DFT results

KUSiO5(OH) (P21) by r2SCAN shifted to the HSE06 gap -> long-wavelength refractive index 1.71, high-frequency relative permittivity 2.91, real part of the complex refractive index at 589 nm 1.74, birefringence Δn at long wavelengths 0.086, birefringence Δn at 589 nm 0.072, νd 31
LiZr2As3O12 (R-3c) by r²SCAN -> electron density-of-states effective mass 2.1 m₀, Nc at 300 K 7.7e+19 cm⁻³, energy offset of the second conduction band from the first 0.38 eV, hole eff. mass 2.6 m₀, density-of-states mass md* for holes 3.0 m₀, Nv at 300 K 1.3e+20 cm⁻³
wurtzite BP (P63mc) by LDA -> ΔHf -0.45 eV per atom; vs observed: BP (phase not stated): formation enthalpy -27.6 kcal/mol (298 K, crystalline, fluorine bomb calorimetry)
NdB6 (Pm-3m) by r²SCAN -> plasma frequency 5.77 eV, √⟨v_F²⟩ 11.1 ×10⁵ m/s, ρλ 17.1 ×10⁻¹⁶ Ω m²
Au2TaZr5 (P-4m2) by PBEsol -> elastic tensor component C33 287.2 GPa, elastic tensor component C44 54.45 GPa, Poisson's ratio (Voigt–Reuss–Hill average) 0.293, aggregate compressional wave velocity VP 4.657 km/s, polycrystalline transverse sound velocity 2.521 km/s, Debye temperature from elastic constants 310.4 K
Sn3Au4Ag2 (C2/m) by r²SCAN -> ρλ along the worst axis 25.9 ×10⁻¹⁶ Ω m²
Hf2TaBi (P4/mmm) by r²SCAN -> Hf 5d electron count per atom (filled states) 3.1, EF-referenced center of mass of the occupied Hf 5d partial DOS -2.02 eV, Ta 5d electron count per atom (filled states) 4.1, EF-referenced center of mass of the occupied Ta 5d partial DOS -1.54 eV, Bi 6s electron count per atom (filled states) 1.6, EF-referenced center of mass of the occupied Bi 6s partial DOS -12.06 eV
SnNi2Sr (Pmma) by r²SCAN -> mean atomic volume 20.3 Å3/atom